Simulation summary

| Compound | Symmetry | Functional | Result |
|---|---|---|---|
| tetragonal LaOF | P4/nmm | hybrid DFT (HSE06) | unit cell volume 96.66 Å³; number of formula units Z 2; volume per atom 16.11 Å³ |
| Ag₂GaInSeTe₃ | P1 | PET-OMAD-S (machine-learned potential) | conventional cell volume 240.1 Å³; number of atoms in the cell 8 |
| cubic BaTiO3 | Pm-3m | PBE+U | cell volume V (Z = 1) 65.92 Å³; volume per atom 13.18 Å³ |
| Ti4InSiN2 | P-6m2 | PET-OMat-S (machine-learned potential) | cell volume V (Z = 1) 107.9 Å³ |
| STeTi | R3̄m | r2SCAN+D3(BJ) | volume of the conventional unit cell (hexagonal axes) 422.7 Å³; number of atoms in the cell 18; volume per atom 23.48 Å³ |
| CaYTe2 | P4/nmm | DFT (r2SCAN) | cell volume 244.5 Å³; number of formula units Z 2; volume per atom 30.56 Å³ |
| C4H5N3Se5 | P-1 | r2SCAN+D3(BJ) | volume of the unit cell (34 atoms) 538.2 Å³; volume per atom 15.83 Å³ |
| Cl₈K₆Mg | Cmce | DFT (r2SCAN) | conventional cell volume (Z = 4) 1781 Å³; volume per atom 29.68 Å³ |